DFT results

* CuAl3Se5 in P1: DFT-r2SCAN mean Bader basin volume (Cu) 15.5 Å³, mean Bader basin volume (Al) 6.4 Å³, mean Bader basin volume (Se) 35.2 Å³
* Ra2BiIrO6 in Fm-3m: DFT-r2SCAN states at the Fermi level per eV per atom of its element (Ra 6d) 0.069, states at the Fermi level per eV per atom of its element (Bi 6s) 0.001, states at the Fermi level per eV per atom of its element (Bi 6p) 0.046, states at the Fermi level per eV per atom of its element (Ir 5d) 1.87, states at the Fermi level per eV per atom of its element (O 2p) 0.22
* SrPbMo2O8 in I-4, (101) slab: r2SCAN+rVV10 surface energy 0.64 J/m2
* Ni2Pt2SnSi in P4mm: DFT-r2SCAN field gradient Vzz (Si) -2.52 ×10²¹ V/m², field gradient's asymmetry (Si) 0.00
* CaTi2O4-type magnesium chromite: revPBE isotropic shear modulus 86.5 GPa, isotropic Young's modulus 222 GPa, isotropic Poisson's ratio 0.284, elastic constant C11 318 GPa, elastic constant C12 108 GPa, elastic constant C13 67.5 GPa
* La2SeCl2 in R-3m: r2SCAN+rVV10 states at the Fermi level 0.44 per eV per atom
* YSiTe3 in R-3: r2SCAN+D4 shear modulus 14 GPa, Young's modulus 34 GPa
* RbBa2TaO5 in Immm, -0.8% biaxial strain in the (010) plane: DFT-HSE06 theoretical band gap 4.84 eV